HSE gives Mg4Te3O [P-43m, no. 215] a bulk elastic modulus of 49 GPa.

r²SCAN+rVV10 predicts that C5H11Cl2NO2PtS [P1, no. 1] has an energy separation between the two highest valence bands of 0.01 eV.

r²SCAN gives Sc5Pd6In [Immm] a per-atom electron population of the occupied Sc(3d) states of 1.7, a DOS-weighted average of E − E_F over occupied Sc 3d states of -2.50 eV, a per-atom electron population of the occupied Pd(4d) states of 9.3, a DOS-weighted average of E − E_F over occupied Pd 4d states of -3.62 eV, a per-atom electron population of the occupied In(5s) states of 1.2 and a DOS-weighted average of E − E_F over occupied In 5s states of -6.14 eV.

r²SCAN gives Cu3Al [I4/mmm] an elastic constant C11 of 163 GPa, an elastic constant C12 of 150 GPa, an elastic constant C13 of 140 GPa, an elastic constant C33 of 175 GPa, an elastic constant C44 of 93.8 GPa and an elastic constant C66 of 110 GPa.

HISS predicts that ZnHg4SSeTe3 [Cm, no. 8] has an electron band mass of 0.05 m0.

r²SCAN gives NiPdP [P-62m, no. 189] an enthalpy of formation of -0.47 eV atom⁻¹.

r²SCAN predicts that Ca4GaAl [F-43m] has an average volume per atom of 30.8 Å^3/atom.

r²SCAN gives Cs2TlBiO4 [I-4, no. 82] a V_zz(Tl) of 16.2 ×10²¹ V/m², a quadrupole asymmetry parameter for thallium of 0.00, a V_zz(Bi) of 5.06 ×10²¹ V/m², a quadrupole asymmetry parameter for bismuth of 0.00, a magnitude of the Bi quadrupole coupling constant of 51.7 MHz and a position of the highest-frequency peak in the bismuth NQR spectrum of 8.61 MHz.

r²SCAN gives Ba2Rh3PtSb4 [P-4m2, no. 115] a theoretical band gap of 0.00 eV.

revTPSS gives IrRuO3 [Pm-3m] (remark: doubtful) an average volume per atom of 11.3 Å^3/atom.

r²SCAN gives Co13Ga3 [Amm2, no. 38] a per-atom electron population of the occupied Co(3d) states of 7.8, a DOS-weighted average of E − E_F over occupied Co 3d states of -2.67 eV, a per-atom electron population of the occupied Ga(4s) states of 1.2, a DOS-weighted average of E − E_F over occupied Ga 4s states of -7.88 eV, a per-atom electron population of the occupied Ga(4p) states of 2.7 and a DOS-weighted average of E − E_F over occupied Ga 4p states of -4.49 eV.

r²SCAN predicts that Sc2W3O12 [P2/c] has an electron effective mass along a direction 10° from the reciprocal axis c* of 4.5 m0, an effective electron mass at 10° to the a direction of 7.2 m0 and an electron effective mass along the b axis of 13 m0.

the study of a defect (r²SCAN, against HSE06's band edges, with one trapped carrier's self-interaction removed) predicts that Rb on Sr's site in rock-salt SrTe [Fm-3m] has a formation energy of the defect with the Fermi level at mid-gap, under growth conditions that favour it of 0.17 eV.

r²SCAN+rVV10 predicts that Al (100)/Ti3O (0001), coincidence cell 2 has a work per unit area to separate the interface into two free surfaces of 3.68 J/m^2, a smallest cross-interface atomic separation of 2.60 angstrom and a contact potential difference of -0.433 eV.

HSE predicts that MoAu5 [P-62m, no. 189] (-1% biaxial strain in the (0001) plane) has a theoretical band gap of 0.00 eV.

HSE predicts that beta-MgMoO4 (-2.25% biaxial strain in the (001) plane, other dimensions held) has a ⟨d_NN⟩ of 1.789 angstrom, a shortest bond length from Mg to its first coordination sphere of 1.996 angstrom and a maximum first-shell bond length around magnesium of 2.133 angstrom.

PET-OMAD-S (machine-learned potential) predicts that Ba2As [Fm-3m, no. 225] has an isotropic shear modulus μ (Hill approximation) of 22.83 GPa, a polycrystalline Young's modulus (Hill) of 55.18 GPa, an elastic constant C11 of 66.64 GPa, an elastic constant C12 of 14.03 GPa, an elastic constant C44 of 20.76 GPa and a polycrystalline Poisson's ratio ν (Hill average) of 0.209.

r²SCAN predicts that WRe2B [Cmcm, no. 63] has an average volume per atom of 12.6 Å^3/atom.

r²SCAN+rVV10 predicts that BaYbMgAs2 [Cmc2_1, no. 36] has a theoretical band gap of 0.00 eV.

r²SCAN+DMFT at 600 K with a fixed double counting predicts that DyFe4Al8 [I4/mmm, no. 139] (double counting: fixed, kelvin: 600) (remark: 4f levels left out) has a relative DMFT spectral weight of the magnetic ions at the poorer gap edge (taken as 0 for no gap or a gap set by a wide band) of 0.00 %.

HSE gives GaAlBAs3 (010) [Cm, no. 8] (7.5 Å film) a theoretical band gap of 1.25 eV.

PBEsol+D3 gives Cd2SnSiP4 [I-4, no. 82] an electron band mass of 0.12 m0.

r²SCAN gives HfTi2SnC [P4/mmm] (remark: metallic, and in good metals electrons carry most of the heat) a bulk/shear modulus ratio of 2.11, a longitudinal wave velocity of 5.45 km s⁻¹, a S-wave velocity V_S of 2.94 km s⁻¹, a mean acoustic wave velocity of 3.28 km s⁻¹, a T_D of 385 K and a minimum lattice thermal conductivity of 0.98 W/(m·K).

GGA-PBEsol predicts that Ti6RhCu [I4/mmm, no. 139] has an average volume per atom of 15.3 Å^3/atom.

r²SCAN+rVV10 with HSE06 band edges predicts that InOBr on SnS has a conduction-band offset (InOBr minus SnS) of -1.26 eV.

HSE gives an isolated sheet of In2Ga4Te3S3 a theoretical largest E_g near the Fermi energy of 2.215 eV and a theoretical occupied-unoccupied gap of 2.215 eV.

HSE gives CuC3N3H4Cl [P-1, no. 2] a theoretical minimum direct energy gap of 3.84 eV.

r²SCAN+rVV10 gives C13H21NO2S2 [P2_1, no. 4] a ⟨V_Bader⟩(C) of 9.0 Å^3, a ⟨V_Bader⟩(H) of 6.3 Å^3, a ⟨V_Bader⟩(O) of 16.6 Å^3, a ⟨V_Bader⟩(N) of 12.7 Å^3 and a ⟨V_Bader⟩(S) of 20.8 Å^3.

rev-vdW-DF2 predicts that K3ScBr6 [C2/m, no. 12] has a theoretical band gap of 3.25 eV.

r²SCAN gives Sr3IrO6 (10-1) [P2_1/c, no. 14] (O termination above O) a γ_surf of 1.18 J/m^2.

r²SCAN+U predicts that BaCuFeCmO5 [P4mm, no. 99] has a distance between the nearest iron and oxygen atoms of 1.84 angstrom, a distance between the nearest copper and oxygen atoms of 1.97 angstrom, a shortest Cm–O bond length of 2.45 angstrom and a distance between the nearest barium and oxygen atoms of 2.78 angstrom.

HSE predicts that Sc2Te3 [C2/c] (at 4 GPa) (remark: doubtful) has a theoretical direct gap E_g,dir of 0.915 eV.